DFT results

crystal; symmetry; functional; result
GdMoO₄; I4₁/amd; MACE-MPA-0 (machine-learned potential); "cell volume 371.8 Å³; number of atoms in the cell 24"
beta-Li3N; P63/mmc; BLYP; "conventional cell volume 72.94 Å³; number of formula units Z 2; volume per atom 9.117 Å³"
Al₂ScN₃; P3m1; PET-MAD-S 1.6 (machine-learned potential); "conventional cell volume 140.5 Å³; number of atoms in the cell 12"
NaLiLa₂Ti₄O₁₂; P1; r2SCAN; "unit-cell volume 231.4 Å³; number of formula units Z 1; volume per atom 11.57 Å³"
MgP₂; P4₃2₁2; r2SCAN; "volume of the unit cell 553.7 Å³; number of formula units Z 8; volume per atom 23.07 Å³"
BiGaCS; R3m; SevenNet-l3i5+D3(BJ) (machine-learned potential); unit-cell volume (hexagonal axes, 12 atoms) 259.7 Å³
NaLa₂TaO₆; P2₁/c; r²SCAN+rVV10; "unit-cell volume (Z = 2) 273.6 Å³; volume per atom 13.68 Å³"
TaNb₃Cr₃; P6mm; r2SCAN; unit cell volume (7 atoms) 108.0 Å³